DFT results

ordered AgBr<sub>0.2</sub>I<sub>0.8</sub> [I4/mmm, no. 139], (110)-plane biaxial strain: +2% by r²SCAN => strain component in the direction normal to (110) -1.927 %